Computed values

crystal; symmetry; method; result
tetragonal ordered Mg0.5Cd0.5GeP2; I-4; DFT (r2SCAN); elastic tensor component C16 -0.9 GPa
orthorhombic Al5Zr3; Cmcm; DFT (r2SCAN); "elastic tensor component C44 50.9 GPa; elastic tensor component C55 58.8 GPa; elastic tensor component C66 54.5 GPa"
orthorhombic MnCrAs2; Pnnm; DFT (r2SCAN); "elastic tensor component C11 142 GPa; elastic tensor component C12 41.2 GPa; elastic tensor component C13 45.7 GPa; elastic tensor component C22 140 GPa; elastic tensor component C23 51.9 GPa; elastic tensor component C33 139 GPa"
orthorhombic RuSi; Immm; DFT (r2SCAN); "elastic tensor component C44 111 GPa; elastic tensor component C55 64.3 GPa; elastic tensor component C66 120 GPa"
tetragonal Al2Zn9La; I4_1/amd; DFT (r2SCAN); "elastic tensor component C11 150 GPa; elastic tensor component C12 65.8 GPa; elastic tensor component C13 53.9 GPa; elastic tensor component C33 146 GPa; elastic tensor component C44 44.9 GPa; elastic tensor component C66 51.1 GPa"
cubic InZnRhTi; F-43m; DFT (r2SCAN); "elastic tensor component C11 152 GPa; elastic tensor component C12 149 GPa; elastic tensor component C44 57.6 GPa"
orthorhombic MnZn4Se4S; Imm2; r2SCAN and PBEsol+U; "elastic tensor component C11 108 GPa; elastic tensor component C12 32.3 GPa; elastic tensor component C13 53.8 GPa; elastic tensor component C22 107 GPa; elastic tensor component C23 53.5 GPa; elastic tensor component C33 87.7 GPa"
NiV(PO4)2; P21/m; r2SCAN+U; elastic tensor component C46 1.5 GPa
CuMgZn2Se4; I-42m; DFT (r2SCAN); "elastic tensor component C11 70.2 GPa; elastic tensor component C12 57.1 GPa; elastic tensor component C13 55.0 GPa; elastic tensor component C33 77.5 GPa; elastic tensor component C44 25.0 GPa; elastic tensor component C66 21.5 GPa"
monoclinic ZrMnSe4; C2/m; r2SCAN+rVV10; "elastic tensor component C44 24.8 GPa; elastic tensor component C55 14.6 GPa; elastic tensor component C66 19.4 GPa; elastic tensor component C15 -5.0 GPa; elastic tensor component C25 -4.0 GPa; elastic tensor component C35 -18.8 GPa"
orthorhombic K2SiP2; Ibam; r2SCAN+rVV10; "elastic tensor component C11 44.8 GPa; elastic tensor component C12 18.4 GPa; elastic tensor component C13 12.4 GPa; elastic tensor component C22 55.4 GPa; elastic tensor component C23 6.1 GPa; elastic tensor component C33 93.5 GPa"
La3Pt4Zn4; Immm; DFT (r2SCAN); "elastic tensor component C44 19.8 GPa; elastic tensor component C55 10.7 GPa; elastic tensor component C66 53.8 GPa"
LaY2S4; Cmcm; DFT (r2SCAN); "elastic tensor component C11 148 GPa; elastic tensor component C12 58.6 GPa; elastic tensor component C13 47.6 GPa; elastic tensor component C22 117 GPa; elastic tensor component C23 57.1 GPa; elastic tensor component C33 117 GPa"
trigonal Bi2AgNi; P-3m1; DFT (r2SCAN); "elastic tensor component C11 117 GPa; elastic tensor component C12 63.8 GPa; elastic tensor component C13 57.5 GPa; elastic tensor component C33 99.3 GPa; elastic tensor component C44 33.1 GPa; elastic tensor component C14 10.4 GPa"
triclinic C8H8Ag2N4O5S; P-1; r2SCAN+rVV10; "elastic tensor component C24 -0.6 GPa; elastic tensor component C25 5.3 GPa; elastic tensor component C26 -2.4 GPa; elastic tensor component C34 -22.3 GPa; elastic tensor component C35 38.0 GPa; elastic tensor component C36 -10.2 GPa"
CrPd2Cu; P4/mmm; DFT (r2SCAN); "elastic tensor component C11 219 GPa; elastic tensor component C12 114 GPa; elastic tensor component C13 143 GPa; elastic tensor component C33 192 GPa; elastic tensor component C44 93.1 GPa; elastic tensor component C66 70.1 GPa"